When tetragonal Fe$_3$B (space group No. 82) is calculated with r2SCAN, the vibrational entropy (50 K) is 3.2 J/(mol K), the vibrational entropy (100 K) is 18.8 J/(mol K), the vibrational entropy (200 K) is 56.4 J/(mol K), the vibrational entropy (298 K) is 87.2 J/(mol K), the vibrational entropy (600 K) is 150.8 J/(mol K) and the vibrational entropy (1000 K) is 200.4 J/(mol K).
We ran r²SCAN+rVV10 on triclinic mercury neptunium oxide Hg$_2$NpO$_4$ (space group No. 2) and found that its vibrational entropy (50 K) is 44.1 J/(mol K), its vibrational entropy (100 K) is 91.7 J/(mol K), its vibrational entropy (200 K) is 166.6 J/(mol K), its vibrational entropy (298 K) is 221.9 J/(mol K), its vibrational entropy (600 K) is 333.2 J/(mol K) and its vibrational entropy (1000 K) is 420.0 J/(mol K).
We ran r²SCAN+rVV10 on monoclinic barium yttrium silver selenide Ba$_2$YAg$_5$Se$_6$ (space group No. 12) and found that its vibrational entropy (50 K) is 119 J/(mol K), its vibrational entropy (100 K) is 280 J/(mol K), its vibrational entropy (200 K) is 494 J/(mol K), its vibrational entropy (298 K) is 629 J/(mol K), its vibrational entropy (600 K) is 869 J/(mol K) and its vibrational entropy (1000 K) is 1047 J/(mol K).
When Sr2DyNbO6 (space group P21/c) is calculated with r2SCAN, the vibrational entropy (50 K) is 19 J/(mol K), the vibrational entropy (100 K) is 68 J/(mol K), the vibrational entropy (200 K) is 163 J/(mol K), the vibrational entropy (298 K) is 239 J/(mol K), the vibrational entropy (600 K) is 395 J/(mol K) and the vibrational entropy (1000 K) is 518 J/(mol K).
When cubic calcium ruthenium oxide Ca$_6$RuO$_8$ (space group No. 225) is calculated with r2SCAN, the vibrational entropy (50 K) is 9 J/(mol K), the vibrational entropy (100 K) is 52 J/(mol K), the vibrational entropy (200 K) is 176 J/(mol K), the vibrational entropy (298 K) is 286 J/(mol K), the vibrational entropy (600 K) is 520 J/(mol K) and the vibrational entropy (1000 K) is 705 J/(mol K).
When NH4(HF)3F (space group R3c) is calculated with r²SCAN+rVV10, the vibrational entropy (50 K) is 26 J/(mol K), the vibrational entropy (100 K) is 68 J/(mol K), the vibrational entropy (200 K) is 138 J/(mol K), the vibrational entropy (298 K) is 192 J/(mol K), the vibrational entropy (600 K) is 310 J/(mol K) and the vibrational entropy (1000 K) is 419 J/(mol K).
When monoclinic magnesium molybdenum nitride Mg$_3$MoN$_4$ (space group No. 12) is calculated with r2SCAN, the vibrational entropy (50 K) is 4.0 J/(mol K), the vibrational entropy (100 K) is 20.0 J/(mol K), the vibrational entropy (200 K) is 71.2 J/(mol K), the vibrational entropy (298 K) is 120.8 J/(mol K), the vibrational entropy (600 K) is 235.2 J/(mol K) and the vibrational entropy (1000 K) is 331.2 J/(mol K).
We ran r2SCAN on monoclinic TlBa$_2$O$_7$H$_7$ (space group No. 15) and found that its vibrational entropy (50 K) is 42 J/(mol K), its vibrational entropy (100 K) is 112 J/(mol K), its vibrational entropy (200 K) is 240 J/(mol K), its vibrational entropy (298 K) is 340 J/(mol K), its vibrational entropy (600 K) is 552 J/(mol K) and its vibrational entropy (1000 K) is 729 J/(mol K).
When hexagonal indium molybdenum selenide InMo$_3$Se$_3$ (space group No. 176) is calculated with r2SCAN, the vibrational entropy (50 K) is 45.5 J/(mol K), the vibrational entropy (100 K) is 104.3 J/(mol K), the vibrational entropy (200 K) is 198.1 J/(mol K), the vibrational entropy (298 K) is 261.8 J/(mol K), the vibrational entropy (600 K) is 380.1 J/(mol K) and the vibrational entropy (1000 K) is 468.3 J/(mol K).
When monoclinic WY$_2$O$_6$ is calculated with r2SCAN, the vibrational entropy (50 K) is 9.0 J/(mol K), the vibrational entropy (100 K) is 38.7 J/(mol K), the vibrational entropy (200 K) is 108.0 J/(mol K), the vibrational entropy (298 K) is 169.2 J/(mol K), the vibrational entropy (600 K) is 303.3 J/(mol K) and the vibrational entropy (1000 K) is 412.2 J/(mol K). Experimentally, it has a standard entropy of 155 J/(mol K).
We ran r2SCAN on tetragonal niobium boride Nb$_3$B$_2$ (space group No. 127) and found that its vibrational entropy (50 K) is 2.0 J/(mol K), its vibrational entropy (100 K) is 16.0 J/(mol K), its vibrational entropy (200 K) is 55.5 J/(mol K), its vibrational entropy (298 K) is 90.5 J/(mol K), its vibrational entropy (600 K) is 167.0 J/(mol K) and its vibrational entropy (1000 K) is 228.0 J/(mol K).
We ran r2SCAN on orthorhombic kappa-Ga$_2$O$_3$ and found that its vibrational entropy (50 K) is 4.0 J/(mol K), its vibrational entropy (100 K) is 18.5 J/(mol K), its vibrational entropy (200 K) is 54.5 J/(mol K), its vibrational entropy (298 K) is 87.0 J/(mol K), its vibrational entropy (600 K) is 160.5 J/(mol K) and its vibrational entropy (1000 K) is 220.5 J/(mol K). As measured, Ga2O3 (β, monoclinic, C2/m) has a standard entropy of 85 J/(mol K).